Calculations on orthorhombic AlCa6Mg5 (space group Immm) with DFT-r2SCAN yield a resistivity times mean free path along worst axis of 16.1 ×10⁻¹⁶ Ω m².
Calculations on orthorhombic Rh2Ti2Zn (space group Immm) with DFT-r2SCAN yield a states at the Fermi level of 0.73 per eV per atom.
With DFT-HSE06, we obtain for the (0 0 1) surface of triclinic C4H14Br4N2Pb (space group P-1) (top layer a half layer of Pb, then 2 Br, from the bulk band edges) a surface ionization energy of 5.60 eV.
Calculations on BaPdAuGe2 (space group P4/nmm) with DFT-r2SCAN yield a bulk modulus of 81 GPa.